Calculated properties

Compound & Space group & Method & Remark & Result \\
\hline
rock-salt MgTe & - & HSE06 hybrid DFT & - & magnetic moment per formula unit 0.00 μB \\
Rb3Ag2AuP2 & C2/m & r2SCAN meta-GGA & - & net magnetic moment 0.00 μB/formula unit \\
monoclinic Hf1 O4 Rb1 Sc1 & C2/m & HSE06 hybrid DFT & - & magnetic moment 0.00 μB/formula unit \\
hexagonal Cs3 Ni1 S3 & P63/m & r2SCAN meta-GGA & - & total magnetic moment 0.00 μB per formula unit \\
triclinic La2 Mg1 O12 Sr2 Ti3 & P1 & HSE06 hybrid DFT & - & net moment per formula unit 0.00 μB \\
tetragonal Cu1 Ni2 & I41/amd & vdW-DF2 & another spin order may be lower & magnetic moment 0.82 μB/formula unit \\
hexagonal Fe1 Ni1 Sb1 & P-62m & PBEsol+SOC & not the ground state & net magnetic moment 2.31 μB/formula unit \\
monoclinic Ca2 Fe1 N2 & C2/m & r2SCAN meta-GGA & - & total magnetic moment 0.00 μB/formula unit \\